1. monoclinic In4PAs3 (Pc): GFN1-xTB (tight binding) unit cell volume 442.5 Å³, number of formula units Z 2, volume per atom 27.66 Å³
2. BaMgIn3 (I-4m2): DFT-r2SCAN unit cell volume (Z = 2) 295.2 Å³
3. monoclinic IrMoGe2 (P21): PET-OMAD-S (machine-learned potential) unit cell volume 118.4 Å³, number of atoms in the cell 8
4. rhombohedral B2NP (R3m): DFT-PBEsol unit cell volume (hexagonal axes, Z = 6) 207.9 Å³
5. monoclinic lutetium orthoniobate (C2/m): DFT-r2SCAN unit cell volume 354.7 Å³, number of formula units Z 4
6. tetragonal Cu2SrO2 (I41/amd): DFT-HSE06 unit cell volume 297.4 Å³, number of atoms in the cell 20, volume per atom 14.87 Å³
7. hexagonal copper chromium disulfide (P63mc): r2SCAN+rVV10 unit cell volume 129.2 Å³, number of atoms in the cell 8
8. rhombohedral caesium lead iodide (R-3c): SCAN+rVV10 unit cell volume (hexagonal axes, 30 atoms) 1441 Å³
9. Sr2HfTe4 (Pbam): DFT-PBEsol unit cell volume (14 atoms) 471.4 Å³, volume per atom 33.67 Å³
10. monoclinic GeSi3O8 (C2/m): rigid-ion Morse (force field) unit cell volume 206.7 Å³, number of formula units Z 2
11. tetragonal ZnTcTi3 (I4mm): DFT-r2SCAN unit cell volume 155.5 Å³, number of atoms in the cell 10
12. cubic ordered Ta0.5Nb0.5W (F-43m): DFT-PBEsol unit cell volume (16 atoms) 263.2 Å³
13. tetragonal In2BaSi2 (P4mm): PW91 unit cell volume (Z = 1) 161.8 Å³, volume per atom 32.35 Å³
14. orthorhombic WTiO5 (Amm2): MACE-MPA-0 (machine-learned potential) unit cell volume 190.0 Å³, number of atoms in the cell 14
15. tetragonal Cu2AgSc2 (I4/mmm): DFT-PBEsol unit cell volume 164.9 Å³, number of atoms in the cell 10, volume per atom 16.49 Å³
16. monoclinic Zr4CN3 (Pm): r2SCAN+SOC unit cell volume (Z = 1) 111.3 Å³, volume per atom 13.91 Å³
17. orthorhombic Sr3P4 (Fdd2): DFT-r2SCAN unit cell volume 1463 Å³, number of formula units Z 8
18. orthorhombic BiSrLi (Pnma): r2SCAN+rVV10 unit cell volume 342.6 Å³, number of atoms in the cell 12
19. orthorhombic WNbTaHfSi2 (Ama2): PET-MAD-S 1.6 (machine-learned potential) unit cell volume (Z = 4) 387.2 Å³, volume per atom 16.13 Å³
20. tetragonal ordered Mo0.5W0.5O3 (P4mm): DFT-PBE unit cell volume 115.5 Å³, number of atoms in the cell 8
21. orthorhombic PbCaPI (Pmm2): DFT-PBE unit cell volume 167.9 Å³, number of formula units Z 1
22. tetragonal PbHgCuAgTe4 (I-4): DFT-r2SCAN unit cell volume 526.9 Å³, number of formula units Z 2
23. triclinic C5H5BrNO4Re (P-1): rVV10 unit cell volume 834.0 Å³, number of atoms in the cell 68
24. 2H-NbSe2 (P63/mmc): rev-vdW-DF2 unit cell volume (6 atoms) 132.7 Å³
25. monoclinic TiTeH2 (Cm): DFT-r2SCAN unit cell volume 97.29 Å³, number of atoms in the cell 8
26. tetragonal In2TiHf5 (I4/mmm): DFT-r2SCAN unit cell volume 343.4 Å³, number of formula units Z 2
27. cubic Laves phase Cr2Nb: DFT-r2SCAN unit cell volume (24 atoms) 330.5 Å³
28. tetragonal In2ZnSiO6 (I4/m): MACE-MPA-0 (machine-learned potential) unit cell volume 215.1 Å³, number of formula units Z 2
29. Co5PdSe8 (F-43m): DFT-r2SCAN unit cell volume 1003 Å³, number of atoms in the cell 56
30. tetragonal CsGeBrI2 (P4/mmm): DFT-PBEsol unit cell volume (5 atoms) 189.1 Å³
31. ZrTiRu (I4mm): PET-OMat-S (machine-learned potential) unit cell volume 103.6 Å³, number of atoms in the cell 6
32. 4H-zinc(II) sulfide (P63mc): DFT-PBEsol unit cell volume (Z = 4) 153.5 Å³